DFT results

compound & symmetry & functional & net moment with spins free to turn [μB per formula unit] \\
\hline
Fe$_2$KOF$_5$ & #123 & r2SCAN+U, by a search for non-collinear orders & 0.00 \\